Simulation summary

r2SCAN+rVV10 gives the aluminum (111)/pentatungsten trisilicide (100) interface, lattice match 4 an ideal work of separation of 2.63 J m⁻², a closest atomic contact across the interface of 2.56 angstrom and a contact potential difference (CPD) of -0.324 eV. r2SCAN+rVV10 predicts that the strontium tungstate (101)/SrZn2As2 (10-11) interface has an ideal work of separation of 0.54 J m⁻², a closest atomic contact across the interface of 2.19 angstrom and a dipole potential step across the interface of -1.91 eV. r2SCAN+rVV10 gives R-3m RbPrSe2(10-11) on Pna21 MgGeN2(100) an ideal work of separation of 0.70 J m⁻², a closest atomic contact across the interface of 2.46 angstrom and a dipole potential step across the interface of -0.57 eV. r2SCAN+rVV10 gives the cadmium fluoride (110)/SrZnF4 (001) interface an ideal work of separation of 0.905 J m⁻², a closest atomic contact across the interface of 2.25 angstrom and a dipole potential step across the interface of -0.486 eV. r2SCAN+rVV10 predicts that the strontium oxide (100)/potassium trisulfide (010) interface has an ideal work of separation of 0.478 J m⁻², a closest atomic contact across the interface of 2.76 angstrom and a dipole potential step across the interface of 0.465 eV. r2SCAN+rVV10 predicts that the molybdenum mononitride (10-11)/zinc monoarsenide (001) interface (remark: this method failed a lab check: work of separation) has an ideal work of separation of 1.96 J m⁻². r2SCAN+rVV10 gives the thallium hexachloroplatinate (111)/silica (001) [P4_12_12] interface, lattice match 3 an ideal work of separation of 0.643 J m⁻², a closest atomic contact across the interface of 2.08 angstrom and a dipole potential step across the interface of -2.68 eV. r2SCAN+rVV10 gives the FeNi (001)/copper (100) interface, lattice match 2 an ideal work of separation of 4.59 J m⁻², a closest atomic contact across the interface of 2.57 angstrom and a contact potential difference (CPD) of 0.222 eV. r2SCAN+rVV10 predicts that the Si3Ge (110) [diamond structure (100)]/tungsten diselenide (0001) interface has an ideal work of separation of 0.397 J m⁻², a closest atomic contact across the interface of 2.77 angstrom and a dipole potential step across the interface of 0.597 eV. r2SCAN+rVV10 predicts that P-3m1 PtSe2(0001) on Cmcm YGe(001) has an ideal work of separation of 0.91 J m⁻², a closest atomic contact across the interface of 2.42 angstrom and a contact potential difference (CPD) of 1.68 eV. r2SCAN+rVV10 gives the beryllium telluride (110)/lanthanum oxyfluoride (100) interface an ideal work of separation of 1.69 J m⁻², a closest atomic contact across the interface of 1.53 angstrom and a dipole potential step across the interface of 2.86 eV. r2SCAN+rVV10 gives the calcium oxide (100)/zinc oxide (10-10) interface an ideal work of separation of 1.28 J m⁻², a closest atomic contact across the interface of 2.02 angstrom and a dipole potential step across the interface of -1.86 eV.